| formula | space group | case | functional | remark | result |
|---|---|---|---|---|---|
| β-molybdenum digermanide | - | -0.8% [001] uniaxial strain | PBEsol+DMFT | - | largest lasting moment of a d shell in the paramagnet 0.045 μB; largest instantaneous moment of a d shell 1.710 μB; mass enhancement of the quasiparticles 1.067 |
| IrNi | #141 | - | PBEsol+DMFT | - | largest lasting moment of a d shell in the paramagnet 0.104 μB; largest instantaneous moment of a d shell 1.054 μB; mass enhancement of the quasiparticles 1.276 |
| FeMg₆Ge₂ | #189 | -4.5% equibiaxial strain in (112̄0), other strain components zero | PBEsol+DMFT | - | largest lasting moment of a d shell in the paramagnet 1.482 μB; largest instantaneous moment of a d shell 2.029 μB; mass enhancement of the quasiparticles 3.759 |
| CrAg₃Se₄ | #215 | - | PBEsol+DMFT | - | largest lasting moment of a d shell in the paramagnet 1.673 μB; largest instantaneous moment of a d shell 2.469 μB; mass enhancement of the quasiparticles 2.425 |
| CaVCrB6 | Imm2 | -1.6% biaxial strain in the (001) plane | PBEsol+DMFT | - | largest lasting moment of a d shell in the paramagnet 0.231 μB; largest instantaneous moment of a d shell 1.868 μB; mass enhancement of the quasiparticles 1.169 |
| Sc₃CoPt₂ | #123 | external pressure of 4 GPa | PBEsol+DMFT | - | largest lasting moment of a d shell in the paramagnet 0.447 μB; largest instantaneous moment of a d shell 1.496 μB; mass enhancement of the quasiparticles 1.435 |
| Ba2LaRuO6 | P-1 | Na substituting for Ba, 1 in 6 | PBEsol+DMFT | not the ground state | largest lasting moment of a d shell in the paramagnet 2.295 μB; largest instantaneous moment of a d shell 2.637 μB |
| Ti₆CuTe₂ | #189 | same cell size and shape as Zr₆CuTe₂ | PBEsol+DMFT | - | largest lasting moment of a d shell in the paramagnet 0.379 μB; largest instantaneous moment of a d shell 1.770 μB; mass enhancement of the quasiparticles 1.413 |
| Sc3Ir2Co | P-3m1 | Zr substituting for Sc (next to 1 Co and 7 Ir), 5.56% Zr | PBEsol+DMFT | - | largest lasting moment of a d shell in the paramagnet 0.493 μB; largest instantaneous moment of a d shell 1.475 μB |
| FeCo₃Ni₄ | #71 | - | PBEsol+DMFT | - | largest lasting moment of a d shell in the paramagnet 2.246 μB; largest instantaneous moment of a d shell 2.602 μB |
| MnFeSn | #62 | - | PBEsol+DMFT | - | largest lasting moment of a d shell in the paramagnet 2.890 μB; largest instantaneous moment of a d shell 3.196 μB |
| ZrCoNiZn | #22 | - | PBEsol+DMFT | - | largest lasting moment of a d shell in the paramagnet 0.274 μB; largest instantaneous moment of a d shell 1.421 μB; mass enhancement of the quasiparticles 1.357 |
| NbIr7 | Fm-3m | - | PBEsol+DMFT | - | largest lasting moment of a d shell in the paramagnet 0.065 μB; largest instantaneous moment of a d shell 1.702 μB; mass enhancement of the quasiparticles 1.012 |
| SrFe₂OSe₂ | #59 | S_Se, 1 out of 8 | PBEsol+DMFT | not the ground state | largest lasting moment of a d shell in the paramagnet 3.794 μB; largest instantaneous moment of a d shell 3.826 μB |
| Ni₈N | #225 | +0.5% [001] uniaxial strain | PBEsol+DMFT | - | largest lasting moment of a d shell in the paramagnet 0.561 μB; largest instantaneous moment of a d shell 1.060 μB; mass enhancement of the quasiparticles 2.404 |
| NbAs2 | C2/m | - | PBEsol+DMFT | - | largest lasting moment of a d shell in the paramagnet 0.000 μB; largest instantaneous moment of a d shell 1.711 μB; mass enhancement of the quasiparticles 1.059 |
| CrRu₃ | #221 | - | PBEsol+DMFT | - | largest lasting moment of a d shell in the paramagnet 0.550 μB; largest instantaneous moment of a d shell 2.160 μB; mass enhancement of the quasiparticles 1.332 |
| AuNiSb | #216 | Hg_Au, 1 out of 8 | PBEsol+DMFT | - | largest lasting moment of a d shell in the paramagnet 0.068 μB; largest instantaneous moment of a d shell 0.959 μB |
| Ti6In2ON | Fm-3m | - | PBEsol+DMFT | - | largest lasting moment of a d shell in the paramagnet 0.361 μB; largest instantaneous moment of a d shell 1.645 μB; mass enhancement of the quasiparticles 1.377 |
| RuLiZn₂ | #123 | - | PBEsol+DMFT | - | largest lasting moment of a d shell in the paramagnet 0.094 μB; largest instantaneous moment of a d shell 1.335 μB; mass enhancement of the quasiparticles 1.173 |
| Ca₂La₂CuAgO₈ | #38 | same cell size and shape as Ba₂La₂CuAgO₈ | PBEsol+DMFT | - | largest lasting moment of a d shell in the paramagnet 0.008 μB; largest instantaneous moment of a d shell 0.404 μB |
| LaNiPdAs₂ | #119 | - | PBEsol+DMFT | - | largest lasting moment of a d shell in the paramagnet 0.049 μB; largest instantaneous moment of a d shell 0.970 μB; mass enhancement of the quasiparticles 1.179 |
| infinite-layer LaNiO₂ | - | - | PBEsol+DMFT | - | largest lasting moment of a d shell in the paramagnet 0.807 μB; largest instantaneous moment of a d shell 1.083 μB |
| Mg2ZrTi | P4mm | (110) surface, 4.2 Å film | PBEsol+DMFT | - | largest lasting moment of a d shell in the paramagnet 0.444 μB; largest instantaneous moment of a d shell 1.768 μB; mass enhancement of the quasiparticles 1.186 |
| TaCuCo₄ | #216 | - | PBEsol+DMFT | - | largest lasting moment of a d shell in the paramagnet 0.412 μB; largest instantaneous moment of a d shell 1.492 μB; mass enhancement of the quasiparticles 1.674 |
| Ru₂Ni₃AlSi₄ | #65 | - | PBEsol+DMFT | - | largest lasting moment of a d shell in the paramagnet 0.033 μB; largest instantaneous moment of a d shell 1.397 μB; mass enhancement of the quasiparticles 1.101 |
| BaCrP2O7 | P-1 | - | PBEsol+DMFT | - | largest lasting moment of a d shell in the paramagnet 3.926 μB; largest instantaneous moment of a d shell 3.969 μB |
| FePd2Ni5 | I4/mmm | - | PBEsol+DMFT | - | largest lasting moment of a d shell in the paramagnet 2.627 μB; largest instantaneous moment of a d shell 2.824 μB |
| HfV₂C₂ | #71 | same cell size and shape as TiV₂C₂ | PBEsol+DMFT | - | largest lasting moment of a d shell in the paramagnet 0.099 μB; largest instantaneous moment of a d shell 1.734 μB; mass enhancement of the quasiparticles 1.152 |
| RhAl₃ | #223 | - | PBEsol+DMFT | - | largest lasting moment of a d shell in the paramagnet 0.029 μB; largest instantaneous moment of a d shell 1.147 μB; mass enhancement of the quasiparticles 1.042 |
| HfNi₄S₄ | #121 | +1% equibiaxial strain in (110), other strain components zero | PBEsol+DMFT | - | largest lasting moment of a d shell in the paramagnet 0.666 μB; largest instantaneous moment of a d shell 1.060 μB; mass enhancement of the quasiparticles 4.216 |
| Pt₃Nb₂S₈ | #164 | - | PBEsol+DMFT | - | largest lasting moment of a d shell in the paramagnet 0.000 μB; largest instantaneous moment of a d shell 1.650 μB |